Crystal & Space group & Method & Result \\
\hline
LiCuS & Ibam & r²SCAN+rVV10 & volume of the unit cell (Z = 8) 362.6 Å³ \\
In2F3 & C2/m & HSE06 & unit-cell volume (20 atoms) 374.5 Å³; volume per atom 18.72 Å³ \\
MgCdSi$_2$P$_4$ & No. 82 & PET-OMat-S (machine-learned potential) & volume of the conventional unit cell 342.7 Å³; number of formula units Z 2; volume per atom 21.42 Å³ \\
Na$_2$AlInH$_8$ & No. 38 & PET-OMat-S (machine-learned potential) & unit cell volume 348.5 Å³; number of atoms in the cell 24 \\
MgCdSTe & No. 160 & SevenNet-0 (machine-learned potential) & volume of the conventional unit cell (hexagonal axes) 357.0 Å³; number of atoms in the cell 12 \\
Sr$_2$Cu$_2$ScAlN$_2$ & No. 74 & HSE06 & unit cell volume 599.8 Å³; number of formula units Z 4 \\
Pb$_2$ThO$_4$ & No. 164 & HSE06 & volume of the unit cell 131.4 Å³; number of formula units Z 1 \\
ScSn$_2$NbO$_6$ & No. 123 & MACE-MPA-0 (machine-learned potential) & unit cell volume 139.0 Å³; number of atoms in the cell 10 \\
monoclinic ordered In0.25Ga0.25Al0.5Sb0.5As0.5 & Pm & PBEsol & conventional cell volume (8 atoms) 217.2 Å³; volume per atom 27.15 Å³ \\
Sr$_2$NiCu$_3$Si$_2$ & No. 156 & MACE-MPA-0 (machine-learned potential) & cell volume V (Z = 1) 157.9 Å³ \\
W & No. 223 & PET-MAD-S 1.6 (machine-learned potential) & unit cell volume (8 atoms) 129.4 Å³ \\
InMnGaF$_6$ & No. 149 & PET-OMat-S (machine-learned potential) & volume of the conventional unit cell 156.0 Å³; number of formula units Z 1 \\
Ti$_2$P$_4$Se & No. 187 & PBE & cell volume 160.5 Å³; number of formula units Z 1 \\
Pb$_2$Cd$_3$SeTe$_4$ & No. 107 & PBEsol & unit cell volume 575.7 Å³; number of atoms in the cell 20 \\
WMoGa & No. 107 & PET-OMat-S (machine-learned potential) & unit cell volume 93.92 Å³; number of formula units Z 2 \\
MgHgSe$_2$ & No. 156 & PBEsol & unit-cell volume (4 atoms) 110.4 Å³ \\
KTaO2(TeO3) & P21/m & r2SCAN & unit cell volume (Z = 2) 265.0 Å³ \\
Mg3HgSe2Te2 & P3m1 & HSE12 & volume of the unit cell 242.6 Å³; number of formula units Z 1 \\
SiSe$_2$ & No. 152 & PBEsol & cell volume V 222.7 Å³; number of formula units Z 3; volume per atom 24.75 Å³ \\
Cu3TaSe3S & R3m & PET-OMat-S (machine-learned potential) & conventional cell volume (hexagonal axes) 545.1 Å³; number of atoms in the cell 24 \\
SrCuS$_2$ & No. 63 & r2SCAN & conventional cell volume 368.8 Å³; number of atoms in the cell 16 \\
Ga$_8$As$_7$Sb & No. 121 & r2SCAN & volume of the unit cell (32 atoms) 750.8 Å³ \\
CsNdO$_2$ & No. 166 & r2SCAN & volume of the unit cell (hexagonal axes, Z = 3) 240.6 Å³; volume per atom 20.05 Å³ \\
Ta$_4$Rh & No. 87 & PBEsol & volume of the conventional unit cell 167.8 Å³; number of formula units Z 2 \\